Computed values

According to r²SCAN, Zr3AlN(010) in Cmcm (terminated by half a layer of Al over 2 Zr) has an azimuthally averaged tensile surface stress of 1.9 N/m.
At the r²SCAN level, CsCl-type LaIn(111) in Pm-3m (terminated by half a layer of In over La) shows an azimuthally averaged tensile surface stress of 1.1 N/m.
According to r²SCAN, RbC2N7O6(010) in P-1 (terminated by O over O and N) has an azimuthally averaged tensile surface stress of 0.1 N/m.
According to r²SCAN, ZrRhGe(001) in Pnma (terminated by Rh over Ge) has an azimuthally averaged tensile surface stress of 2.3 N/m.
At the r²SCAN level, LaCuZr2N4(130) in Cmcm (terminated by half a layer of Cu over LaN) shows an azimuthally averaged tensile surface stress of 2.5 N/m.
According to r²SCAN, BaOs2P2(103) in I4/mmm (terminated by Os over P) has an azimuthally averaged tensile surface stress of 1.1 N/m.
According to r²SCAN, LaTiAsO2(001) in Cmcm (terminated by half a layer of LaAs over O) has an azimuthally averaged tensile surface stress of 0.0 N/m.
According to r²SCAN, the (100) surface of MgTaCoIr in F-43m (ending in half a plane of MgTa over CoIr) has an azimuthally averaged tensile surface stress of 2.1 N/m.
According to r²SCAN, FePd2(101) in I4/mmm (terminated by half a layer of Fe over Pd) has an azimuthally averaged tensile surface stress of 1.8 N/m.
At the r²SCAN level, Y3Co2Ge4(010) in C2/m (terminated by Y3Co2Ge4 over Y3Co2Ge4) shows an azimuthally averaged tensile surface stress of 1.4 N/m.
According to r²SCAN, Hf2Cr2C3(100) in C2/m (terminated by half a layer of C over Hf) has an azimuthally averaged tensile surface stress of -0.7 N/m.
According to r²SCAN, the (111) surface of Fe2RhPt in P4/mmm (ending in Fe2RhPt over Fe2RhPt) has an azimuthally averaged tensile surface stress of 2.6 N/m.
According to r2SCAN+rVV10, Sn5TeSe4(130) in I4 (terminated by Sn5TeSe4 over Sn5TeSe4) has an azimuthally averaged tensile surface stress of -0.1 N/m.
According to r²SCAN, the (100) surface of Yb2Ru2O7 (ytterbium ruthenate) in Fd-3m (terminated by half a layer of Yb2Ru2 over O) has an azimuthally averaged tensile surface stress of -1.4 N/m.
According to r²SCAN, Hf3Ni4Sb4(100) in I-42m (terminated by 2 Ni over Hf3Sb4) has an azimuthally averaged tensile surface stress of 0.7 N/m.
At the r²SCAN level, the (110) surface of Tb3Tl5 in Cmcm (ending in half a plane of Tl over Tl) shows an azimuthally averaged tensile surface stress of 0.7 N/m.